{"formula": "Tl2PbCl6", "sg": "P21/c", "xc": "HSE06 hybrid DFT", "calculated direct gap Eg^dir [eV]": 1.99}
{"formula": "BaHf₂SnO₆", "sg": "No. 8", "xc": "r2SCAN+rVV10", "calculated direct gap Eg^dir [eV]": 3.90}
{"formula": "TlAgS", "sg": "No. 12", "xc": "HSE06 hybrid DFT", "calculated direct gap Eg^dir [eV]": 1.46}
{"formula": "NaCuH₂", "sg": "No. 122", "xc": "HSE06 hybrid DFT", "calculated direct gap Eg^dir [eV]": 3.90}